[r2SCAN with independent particles and HSE06's gap, where absorption reaches 1 per μm] Na₃RhH₄ (I4/mmm), gap: HSE06, wavelength: 589, thickness: 500: photon energy at which the absorption coefficient reaches 1 μm⁻¹ = 1.52 eV
[r2SCAN+rVV10] Zn2Te (Fm-3m): total magnetic moment per atom = 0.0 μB/atom